DFT results

When SrNi2Ge2 (space group I4/mmm) is calculated with r2SCAN, the energy above hull is 0.0 meV/atom, the cohesive energy is 4.29 eV/atom, the states at Fermi level is 0.59 per eV per atom, the unenhanced Sommerfeld coefficient is 6.95 mJ/(mol K²) and the density is 6.52 g/cm³.

We ran r2SCAN on AuNbTa (space group P21/m, no. 11) and found that its energy above hull is 29 meV/atom, its cohesive energy is 6.07 eV/atom, its states at Fermi level is 0.67 per eV per atom, its unenhanced Sommerfeld coefficient is 4.74 mJ/(mol K²), its density is 14.78 g/cm³ and its formation energy with spin-orbit coupling is -0.156 eV/atom.